Q: What does DFT-r2SCAN give for Sr2NiH4 (I4/mmm, tetragonal)?
A: The conventional cell volume is 201.1 Å³, the number of formula units Z is 2 and the volume per atom is 14.36 Å³.

Task: estimate the PET-OMAD-S+D3(BJ) (machine-learned potential) result for CO2 (Pbcn, orthorhombic).
Answer: conventional cell volume (12 atoms) 180.2 Å³

Task: estimate the DFT-PBEsol result for La4PtIn3 (Pmm2, orthorhombic).
Answer: conventional cell volume (Z = 1) 236.1 Å³

Task: estimate the GFN1-xTB (tight binding) result for ZrMoS4 (Cm, monoclinic) (remark: doubtful: it relaxed to a cell whose proportions differ from the given one's by over 8%).
Answer: conventional cell volume 232.6 Å³ and number of atoms in the cell 12

Q: What does DFT-PBE give for B2 CsBr?
A: The conventional cell volume (2 atoms) is 84.45 Å³.

Q: What does DFT-HSE06 give for PdPt3Se8 (R-3, rhombohedral)?
A: The conventional cell volume (hexagonal axes) is 707.8 Å³ and the number of formula units Z is 3.

Q: What does DFT-r2SCAN give for Y6Co6Ni16Al (Fm-3m, cubic)?
A: The conventional cell volume (116 atoms) is 1636 Å³.

Task: estimate the DFT-PBE result for AlB2-type CaGa2 (P6/mmm, hexagonal).
Answer: conventional cell volume (3 atoms) 70.32 Å³

Q: What does PET-MAD-S 1.6 (machine-learned potential) give for Ag3Au3Sn2 (R3m, rhombohedral)?
A: The conventional cell volume (hexagonal axes, 24 atoms) is 465.0 Å³.

Q: What does DFT-r2SCAN give for Ge2Sb2Te5 (Cm, monoclinic)?
A: The conventional cell volume (18 atoms) is 572.8 Å³ and the volume per atom is 31.82 Å³.

Task: estimate the r2SCAN+rVV10 result for CaGd2Te4 (P2/m).
Answer: conventional cell volume 243.1 Å³ and number of formula units Z 1

Task: estimate the GFN1-xTB (tight binding) result for ordered Zr0.25Ti0.75N (Pmmm, orthorhombic).
Answer: conventional cell volume 75.31 Å³ and number of atoms in the cell 8

Task: estimate the SG4 result for CuIn3Sb2S2 (P-4m2).
Answer: conventional cell volume 215.4 Å³ and number of atoms in the cell 8

Task: estimate the TPSS result for AlCu (Cmcm, orthorhombic).
Answer: conventional cell volume 107.7 Å³ and number of atoms in the cell 8

Task: estimate the CHGNet 0.3.0 (machine-learned potential) result for PtNi (Pmmn, orthorhombic).
Answer: conventional cell volume 53.46 Å³, number of atoms in the cell 4 and volume per atom 13.36 Å³

Task: estimate the DFT-PBE result for ZrTi3NbN5 (I4mm, tetragonal).
Answer: conventional cell volume (20 atoms) 208.3 Å³ and volume per atom 10.42 Å³

Task: estimate the DFT-r2SCAN result for Sc3MgAg4 (P4/mmm).
Answer: conventional cell volume 155.8 Å³, number of formula units Z 1 and volume per atom 19.48 Å³

Q: What does DFT-PBEsol give for face-centered cubic Tc?
A: The conventional cell volume is 56.10 Å³ and the number of atoms in the cell is 4.

Task: estimate the DFT-PBE result for Ti2Nb3 (C2/m, monoclinic).
Answer: conventional cell volume (10 atoms) 176.6 Å³

Q: What does rev-vdW-DF2 give for WZrS4 (P-6m2, hexagonal)?
A: The conventional cell volume (Z = 1) is 119.5 Å³.

Q: What does DFT (LDA) give for MoB4 (P63/mmc, hexagonal)?
A: The conventional cell volume is 80.05 Å³, the number of formula units Z is 2 and the volume per atom is 8.005 Å³.

Task: estimate the PET-OMat-S (machine-learned potential) result for HfNb2MoO6 (R3, rhombohedral) (remark: doubtful: it relaxed to a cell whose proportions differ from the given one's by over 8%).
Answer: conventional cell volume (hexagonal axes) 372.7 Å³, number of atoms in the cell 30 and volume per atom 12.42 Å³

Task: estimate the EAM (force field) result for fcc Zr.
Answer: conventional cell volume (4 atoms) 93.06 Å³ and volume per atom 23.27 Å³

Task: estimate the WC result for WC-type VC.
Answer: conventional cell volume (Z = 1) 18.28 Å³ and volume per atom 9.139 Å³